Simulation summary

Tl4H2SeSBr2 (Pm) by DFT (r2SCAN) → mean distance from S to its nearest neighbour 1.348 Å, mean distance from Se to its nearest neighbour 1.472 Å